DFT results

crystal; space group; method; remark; result
RuB; P-6m2; r2SCAN; -; "Drude plasma frequency in the a direction 6.8 eV; c-axis plasma frequency 3.8 eV"
strontium metatantalate (SrTa2O6); P-31m; r2SCAN; without LO-TO splitting; ω_max(Γ) 767 cm-1